Computed values

When CrRuO3 in R3c is calculated with PBE (remark: not the ground state), the net moment per formula unit is 0.00 μB.

When Rh2CoAl3 in P4/mmm is calculated with PBEsol, the net moment per formula unit is 0.23 μB.

We ran LDA on YMnAl in P4/nmm (remark: other calculations of this phase find no net moment) and found that its net moment per formula unit is 2.50 μB.

We ran r2SCAN on Y2Mg2Nb3B12 in R3m and found that its net moment per formula unit is 0.00 μB.

We ran r2SCAN on Ca2NdNbO6 in P2_1 (remark: 4f moments left out) and found that its net moment per formula unit is 0.00 μB.

When GdMg5Rh4 in P4/m is calculated with r2SCAN, the net moment per formula unit is 0.00 μB.

We ran r2SCAN+rVV10 on Au2HfAl in Fm-3m and found that its net moment per formula unit is 0.00 μB.

When Ga6As in R-3m is calculated with r2SCAN, the net moment per formula unit is 0.00 μB.

When Fe2C in I4/mcm is calculated with SOGGA (remark: another spin order may be lower), the net moment per formula unit is 3.16 μB.

When Ba6ZrO8 in Fm-3m is calculated with HSE06, the net moment per formula unit is 0.00 μB.

We ran r2SCAN on CoIn in C2/m (remark: another spin order may be lower) and found that its net moment per formula unit is 1.52 μB.

When CsFeO2 in Pnma is calculated with r2SCAN+U, the net moment per formula unit is 0.00 μB.

When CaBe15Si16As32 in I-4 is calculated with r2SCANh, the net moment per formula unit is 0.00 μB.

When CrRh3 in Pm-3m is calculated with r2SCAN (remark: other calculations of this phase find no net moment), the net moment per formula unit is 1.91 μB.

We ran r2SCAN+U on Co3Ge5Sb2O20 in Cmm2 and found that its net moment per formula unit is 0.00 μB.

When MnFePt4Ni4 in P2/m is calculated with r2SCAN+rVV10 (remark: not the ground state), the net moment per formula unit is 10.57 μB.

When KZn4P3 in R-3m is calculated with r2SCAN+rVV10, the net moment per formula unit is 0.00 μB.

When barium germanate (BaGeO3) in P6_3/mmc is calculated with r2SCAN, the net moment per formula unit is 0.00 μB.

When NiCuAl3 in P-3m1 is calculated with r2SCAN, the net moment per formula unit is 0.00 μB.

We ran PBEsol on Mn2Ag2AsS6 in C2/m (remark: not the ground state) and found that its net moment per formula unit is 3.18 μB.

We ran r2SCAN on LiCrS2 in P6_3mc and found that its net moment per formula unit is 0.00 μB.

When Rb2NaPuO4 in P2/m is calculated with r2SCAN+U, the net moment per formula unit is 0.00 μB.

We ran PBEsol on Fe4Ni in I4/mmm (remark: another spin order may be lower) and found that its net moment per formula unit is 11.27 μB.

We ran HSE06 on iron(III) tantalate (FeTaO4) in I-4m2 and found that its net moment per formula unit is 0.00 μB.

When Nb2P5 in P21/m is calculated with r2SCAN, the net moment per formula unit is 0.00 μB.

We ran r2SCAN on NiFe2 in Fm-3m (remark: another spin order may be lower) and found that its net moment per formula unit is 6.86 μB.

When RaMnO2 in P3_121 is calculated with r2SCAN+U, the net moment per formula unit is 0.00 μB.

When ZnFeO(AsO4) in P212121 is calculated with r2SCAN+U, the net moment per formula unit is 0.00 μB.

When MoS2Cl3 in P-1 is calculated with r2SCAN+U+rVV10, the net moment per formula unit is 0.00 μB.

We ran HSEsol on LiGaSiSe4 in I-4 and found that its net moment per formula unit is 0.00 μB.

We ran r2SCAN+U on Mn3O4 in I41/amd and found that its net moment per formula unit is 0.00 μB.

When RuIrBr6 in P-31m is calculated with r2SCAN+rVV10, the net moment per formula unit is 0.00 μB.